orthorhombic ZnNiTiO4 (zinc nickel titanium oxide) (space group Imma) / r²SCAN+U / Néel temperature T_N: 24 K / magnetic ordering temperature in the mean-field approximation: 36 K / paramagnetic Curie–Weiss temperature: 1.6 K / spin wave (SW) bandwidth W_SW: 16 meV / maximum spin-wave velocity: 2.9 km/s / lowest magnon velocity: 1.6 km/s
Cs3Pb2NpSe6 (space group C2/m) / r²SCAN+rVV10 / magnitude of the spin contribution to the neptunium magnetic moment in the presence of SOC: 2.61 μ_B
P6/mmm CoSn(10-10) on Cmcm ScGe(111) / r²SCAN+rVV10 / ideal work of separation: 2.31 J m-2 / minimum atom–atom distance between film and substrate: 2.28 angstrom / Φ(film) − Φ(substrate): 0.22 eV
CdZnS2 (space group Pna21) / r2SCAN / second-order elastic constant C11: 101 GPa / second-order elastic constant C12: 56.3 GPa / second-order elastic constant C13: 45.0 GPa / second-order elastic constant C22: 103 GPa / second-order elastic constant C23: 47.5 GPa / second-order elastic constant C33: 119 GPa